Simulation summary

compound, symmetry, theory, result
NiAs-type BaO, "P63/mmc, hexagonal", r2SCAN, cell volume 82.20 Å³; number of atoms in the cell 4
Hg3ZnLa2Mg4, "Amm2, orthorhombic", PET-OMat-S (machine-learned potential), cell volume 502.4 Å³; number of formula units Z 2; volume per atom 25.12 Å³